Computed values

Pt₄YCa in F4̄3m / r2SCAN / shortest Pt–Pt bond length: 2.70 Å / shortest Ca–Pt bond length: 3.17 Å / shortest Y–Pt bond length: 3.17 Å
PdRh₄Zr₅ in P4/mmm / r2SCAN / shortest Zr–Rh bond length: 2.82 Å / shortest Zr–Pd bond length: 2.90 Å